Computed values

We ran DFT (PBEsol) on ScAlB2N4 (P3m1) and found that its cell volume V is 71.87 Å³ and its number of atoms in the cell is 8.